DFT results

When CdGeLi2 in P-3m1, trigonal is calculated with r2SCAN, the cell volume is 147.5 Å³ and the number of formula units Z is 2.
We ran PET-OMAD-S (machine-learned potential) on cadmium silicon diphosphide in I-42d, tetragonal and found that its cell volume (Z = 4) is 334.7 Å³.
We ran r2SCAN+U on F6FeSc in R-3, rhombohedral and found that its cell volume (hexagonal axes, Z = 3) is 336.5 Å³.
We ran r2SCAN on AsPdY in Pnma, orthorhombic and found that its cell volume (12 atoms) is 230.8 Å³.
When LiGeSe in C2/c is calculated with r2SCAN+rVV10, the cell volume is 521.5 Å³, the number of atoms in the cell is 24 and the volume per atom is 21.73 Å³.
When Fe3Li8Pd9 in Pmmm, orthorhombic is calculated with r2SCAN, the cell volume is 268.6 Å³ and the number of formula units Z is 1.
We ran r2SCAN+rVV10 on Ru2Ag3As5 in Cm and found that its cell volume is 2768 Å³ and its number of formula units Z is 16.
When NaCl-type caesium iodide is calculated with r2SCAN+rVV10, the cell volume is 452.0 Å³, the number of atoms in the cell is 8 and the volume per atom is 56.50 Å³.
When B2FLi2NaO4 in C2/c, monoclinic is calculated with r2SCAN, the cell volume (40 atoms) is 384.0 Å³.
When lead(II) chromate in Cmmm, orthorhombic is calculated with MACE-MPA-0 (machine-learned potential), the cell volume (12 atoms) is 146.5 Å³.
When AlH2Rb in Cmcm, orthorhombic is calculated with HSE06, the cell volume is 344.6 Å³, the number of atoms in the cell is 16 and the volume per atom is 21.54 Å³.
We ran r2SCAN+rVV10 on AsSSb3Te5 in R3m, rhombohedral and found that its cell volume (hexagonal axes) is 900.2 Å³, its number of atoms in the cell is 30 and its volume per atom is 30.01 Å³.
We ran optB86b-vdW on neodymium scandium oxide in Pnma, orthorhombic and found that its cell volume is 258.8 Å³ and its number of formula units Z is 4.
When HfN2OSi in Cc, monoclinic is calculated with PBEsol, the cell volume is 301.0 Å³ and the number of formula units Z is 4.
When Hg3SeTe2 in I-4m2, tetragonal is calculated with r2SCAN, the cell volume is 401.8 Å³ and the number of formula units Z is 2.
We ran HSE06 on NaSb in P2_1/c, monoclinic and found that its cell volume is 478.1 Å³ and its number of atoms in the cell is 16.